DFT results

crystal & space group & theory & result \\
\hline
mercury(II) selenide (HgSe) & C2 & rVV10 & conventional cell volume 331.0 Å³; number of formula units Z 6; volume per atom 27.58 Å³ \\
strontium nitride bromide (Sr$_2$NBr) & R$\bar{3}$m & DFT-r2SCAN & conventional cell volume (hexagonal axes) 294.4 Å³; number of formula units Z 3 \\
InGaSeTe & R3m & PET-OMAD-S+D3(BJ) (machine-learned potential) & conventional cell volume (hexagonal axes) 327.5 Å³; number of atoms in the cell 12; volume per atom 27.29 Å³ \\
MgCu2O3 & Cmmm & MACE-MPA-0 (machine-learned potential) & conventional cell volume (12 atoms) 126.2 Å³ \\
Sn2GePb & Pmm2 & PBE+D3(BJ) & conventional cell volume 135.6 Å³; number of atoms in the cell 4 \\
Ta$_3$Mo & P2$_1$/m & DFT-PBEsol & conventional cell volume (8 atoms) 135.9 Å³ \\
Nb$_7$S$_8$ & P$\bar{6}$m2 & DFT-r2SCAN & conventional cell volume 246.9 Å³; number of formula units Z 1 \\
TaRhSn & F-43m & N12 & conventional cell volume (Z = 4) 228.7 Å³ \\
LiNdO$_2$ & P2$_1$/c & DFT-r2SCAN & conventional cell volume (Z = 4) 197.8 Å³ \\
C3S (Ca$_3$SiO$_5$) & P$\bar{4}$3m & DFT (LDA) & conventional cell volume (Z = 1) 116.6 Å³ \\
rock-salt VC & Fm-3m & DFT-r2SCAN & conventional cell volume (8 atoms) 71.19 Å³; volume per atom 8.899 Å³ \\
BaIr$_3$Sn$_4$ & P4/mmm & DFT-r2SCAN & conventional cell volume 180.7 Å³; number of atoms in the cell 8 \\
Zn5Se4S & R3m & r2SCAN+rVV10 & conventional cell volume (hexagonal axes) 653.7 Å³; number of formula units Z 3 \\
Ca3Ge2O7 & Cmc21 & DFT-r2SCAN & conventional cell volume (Z = 4) 535.2 Å³ \\
NdZn & Cmcm & DFT-r2SCAN & conventional cell volume (Z = 4) 200.6 Å³ \\
zircon-type ScAsO4 & I41/amd & r2SCAN+D4 & conventional cell volume (Z = 4) 274.6 Å³; volume per atom 11.44 Å³ \\